compound; space group; system; theory; median mean free path (MFP) of heat-conducting phonons [nm]; thermal-conductivity-weighted median phonon group velocity [km s⁻¹]; median lifetime of heat-carrying phonons [ps]
orthorhombic CuDy2RbSe4; Cmcm; temp. 300 K; r2SCAN+rVV10; 32; 1.8; 16
corundum-type lutetium sesquisulfide; -; temp. 300 K; DFT-r2SCAN; 120; 2.2; 50
SnGeSe4; P-42c; at 300 K; r2SCAN+rVV10; 21; 1.5; 13
α-diarsenic triselenide; -; temp. 600 K; r2SCAN+rVV10; 8.4; 1.5; 5.2
MnAsSe4; C2/m; at 600 K; r2SCAN+rVV10; 20; 2.3; 7.3
orthorhombic In2RhS4; Imma; temp. 600 K; DFT-r2SCAN; 26; 2.1; 10
Zr2Ni2AlBi; I-42d; at 300 K; DFT-r2SCAN; 73; 2.8; 24
hexagonal caesium manganese bromide; P6_3/mmc; temp. 300 K; r2SCAN+U+rVV10; 5.2; 1.6; 2.5
cubic ordered ZnTe0.125Se0.875; F-43m; temp. 300 K; DFT-r2SCAN; 160; 2.1; 62
monoclinic ordered Ba0.2Ca0.8Se; C2/m; temp. 300 K; r2SCAN+rVV10; 29; 2.2; 12
SrAlTaO5; C2/c; at 600 K; DFT-r2SCAN; 5.4; 2.9; 2.0
rhombohedral stannic selenide; R-3m; temp. 600 K; r2SCAN+rVV10; 15; 2.3; 4.7
stibivanite (O5Sb2V); C2/c; temp. 600 K; r2SCAN+U; 4.8; 2.1; 2.6
tetragonal N5Nb4; I4/m; temp. 300 K; DFT-r2SCAN; 63; 3.9; 16
monoclinic ZrO2; P21/c; at 300 K; DFT-r2SCAN; 25; 3.6; 6.5
Ag3NbTe2S2; Cmm2; at 300 K; r2SCAN+rVV10; 76; 1.4; 43
trigonal BaHfO8P2; P-3; temp. 300 K; DFT-r2SCAN; 3.2; 2.2; 1.7
LiNbO3-type PbZnO3; R3c; at 600 K; DFT-r2SCAN; 19; 2.4; 7.2
tetragonal ordered Hg0.5Zn0.5Te; P-4m2; temp. 300 K; r2SCAN+rVV10; 13; 1.4; 8.1
tetragonal Ag2MgSnTe4; I-4; temp. 300 K; r2SCAN+rVV10; 55; 1.4; 35
monoclinic ordered MgSnAs0.5P1.5; C2; temp. 600 K; r2SCAN+rVV10; 99; 2.6; 34
cubic GaLiMoRu; F-43m; temp. 300 K; DFT-r2SCAN; 57; 2.9; 18
rhombohedral ordered Ba0.5Ca0.5Te; R-3m; temp. 300 K; r2SCAN+rVV10; 27; 1.7; 14
Ba2YbBiO6; R-3; at 300 K; DFT-r2SCAN; 4.6; 2.0; 2.7